First-principles data

According to r2SCAN+rVV10, tetragonal SnTe2 (I4/mmm) has a Sn 5s projected DOS at the Fermi level (states/eV per Sn atom) of 0.23, a Sn 5p projected DOS at the Fermi level (states/eV per Sn atom) of 0.15, a Te 5s projected DOS at the Fermi level (states/eV per Te atom) of 0.019 and a Te 5p projected DOS at the Fermi level (states/eV per Te atom) of 0.71.
According to DFT (r2SCAN), tetragonal La3P8Ru8 (P4/mmm) has a La 5d projected DOS at the Fermi level (states/eV per La atom) of 0.49, a La 4f projected DOS at the Fermi level (states/eV per La atom) of 0.095, a Ru 4d projected DOS at the Fermi level (states/eV per Ru atom) of 0.39 and a P 3p projected DOS at the Fermi level (states/eV per P atom) of 0.20.
According to DFT (r2SCAN), Zr2CuIn3 (Cm) has a Zr 4d projected DOS at the Fermi level (states/eV per Zr atom) of 0.58, a Cu 3d projected DOS at the Fermi level (states/eV per Cu atom) of 0.067, an In 5s projected DOS at the Fermi level (states/eV per In atom) of 0.011 and an In 5p projected DOS at the Fermi level (states/eV per In atom) of 0.086.
According to DFT (r2SCAN), monoclinic NiW (P2_1/m) has a W 5d projected DOS at the Fermi level (states/eV per W atom) of 0.73 and a Ni 3d projected DOS at the Fermi level (states/eV per Ni atom) of 0.81.
At the DFT (r2SCAN) level, tetragonal PdRhSn4 (P4/mmm) shows a Rh 4d projected DOS at the Fermi level (states/eV per Rh atom) of 0.41, a Pd 4d projected DOS at the Fermi level (states/eV per Pd atom) of 0.19, a Sn 5s projected DOS at the Fermi level (states/eV per Sn atom) of 0.099 and a Sn 5p projected DOS at the Fermi level (states/eV per Sn atom) of 0.27.
According to DFT (r2SCAN), cubic AgAuHfZn (F-43m) has a Hf 5d projected DOS at the Fermi level (states/eV per Hf atom) of 1.08, an Ag 4d projected DOS at the Fermi level (states/eV per Ag atom) of 0.090, an Au 5d projected DOS at the Fermi level (states/eV per Au atom) of 0.066 and a Zn 3d projected DOS at the Fermi level (states/eV per Zn atom) of 0.016.
At the DFT (r2SCAN) level, tetragonal In2Pd9Sb (P4/mmm) shows a Pd 4d projected DOS at the Fermi level (states/eV per Pd atom) of 0.51, an In 5s projected DOS at the Fermi level (states/eV per In atom) of 0.16, an In 5p projected DOS at the Fermi level (states/eV per In atom) of 0.19, a Sb 5s projected DOS at the Fermi level (states/eV per Sb atom) of 0.027 and a Sb 5p projected DOS at the Fermi level (states/eV per Sb atom) of 0.31.
At the r2SCAN+rVV10 level, monoclinic I6In5 (C2/m) shows an In 5s projected DOS at the Fermi level (states/eV per In atom) of 0.33, an In 5p projected DOS at the Fermi level (states/eV per In atom) of 0.056 and an I 5p projected DOS at the Fermi level (states/eV per I atom) of 0.28.